Computed values

- AlSb (aluminum antimonide) (space group P4₂/mnm): LC-ωPBE conventional cell volume 235.6 Å³, number of formula units Z 4
- pyrite-type ruthenium dioxide: MACE-MPA-0 (machine-learned potential) conventional cell volume (12 atoms) 120.3 Å³
- SiC (silicon carbide) (space group P-6m2): r²SCAN conventional cell volume (2 atoms) 17.98 Å³
- Al1 Fe2 Ga1 Ir2 Ti2 (space group P-4m2): PBEsol conventional cell volume 103.9 Å³, number of atoms in the cell 8
- Ag2 Hg1 Se2 Sn1 Te2 (space group Fmm2): vdW-DF3-opt1 conventional cell volume 975.3 Å³, number of formula units Z 4
- Al1 As2 Ga2 P1 (space group Cm): r²SCAN conventional cell volume (12 atoms) 263.3 Å³, volume per atom 21.95 Å³
- MgCl₂ (magnesium chloride) (space group Pmma): r2SCAN+D3(BJ) conventional cell volume (6 atoms) 134.0 Å³
- SrS (space group P63/mmc): r²SCAN conventional cell volume (4 atoms) 110.4 Å³
- B1 Rh3 (space group P6₃22): r²SCAN conventional cell volume (Z = 2) 100.0 Å³
- Cd2 Hg1 S1 Te4 Zn2 (space group C2): PET-OMat-S+D3(BJ) (machine-learned potential) conventional cell volume (20 atoms) 596.8 Å³, volume per atom 29.84 Å³
- Eu3 Mn1 O6 (space group R-3): r2SCAN+U conventional cell volume (hexagonal axes) 850.8 Å³, number of atoms in the cell 60
- LaNiO6Cl (space group P312): CHGNet 0.3.0 (machine-learned potential) (remark: not the ground state) conventional cell volume (9 atoms) 112.2 Å³
- palmierite-type Ba₃Nb₂O₈: PBE conventional cell volume (hexagonal axes, 39 atoms) 700.9 Å³
- NaSnBr3 (space group Cmc21): LDA conventional cell volume (Z = 4) 589.3 Å³, volume per atom 29.47 Å³
- Cd2Zn2SeTe3 (space group P-4m2): PBEsol+D3(BJ) conventional cell volume 225.4 Å³, number of atoms in the cell 8
- TaRuCoAl (space group P4mm): PBE conventional cell volume 56.23 Å³, number of formula units Z 1
- Fe3 Ni2 (space group P-3m1): EAM (force field) conventional cell volume (5 atoms) 67.10 Å³
- As2 In1 Zn2 (space group I4/mmm): HSEsol+SOC conventional cell volume (Z = 2) 206.7 Å³
- MgIn3 (space group P4/mmm): PBE conventional cell volume 102.6 Å³, number of atoms in the cell 4, volume per atom 25.66 Å³
- As7 Ba2 Pd12 (space group P-3): r²SCAN conventional cell volume (21 atoms) 378.4 Å³
- Al3 Os2 (space group I4/mmm): r2SCAN+rVV10 conventional cell volume 135.9 Å³, number of atoms in the cell 10
- Pb3 Se4 Zn1 (space group I-42m): SevenNet-0 (machine-learned potential) conventional cell volume 564.2 Å³, number of atoms in the cell 16, volume per atom 35.26 Å³
- PdSi (palladium monosilicide) (space group Pm-3m): HSE06 conventional cell volume (2 atoms) 27.78 Å³
- InS (indium monosulfide) (space group R3m): PET-MAD-S 1.6+D3(BJ) (machine-learned potential) conventional cell volume (hexagonal axes, 12 atoms) 314.9 Å³
- Rh2 Sc3 (space group P-3m1): r²SCAN conventional cell volume 97.83 Å³, number of formula units Z 1, volume per atom 19.57 Å³
- B2 ScAg (space group Pm-3m): revPBE conventional cell volume 41.36 Å³, number of formula units Z 1
- As1 Cu1 K4 Li1 Sb1 (space group Cm): HSE06 conventional cell volume (Z = 2) 508.7 Å³, volume per atom 31.79 Å³
- Se5 Ti1 (space group Cmcm): r²SCAN conventional cell volume (24 atoms) 612.7 Å³
- α-quartz beryllium fluoride (space group P3₁21): PET-MAD-S 1.6 (machine-learned potential) conventional cell volume (Z = 3) 99.04 Å³, volume per atom 11.00 Å³
- Ag1 Ba2 O6 Ta1 (space group I4/mmm): r²SCAN conventional cell volume (20 atoms) 285.4 Å³, volume per atom 14.27 Å³
- Be1 Se2 Zn1 (space group Pmn2₁): HSEsol conventional cell volume (Z = 12) 932.2 Å³, volume per atom 19.42 Å³
- Ge1 Si3 W2 (space group P2₁/m): r2SCAN+SOC conventional cell volume 165.8 Å³, number of formula units Z 2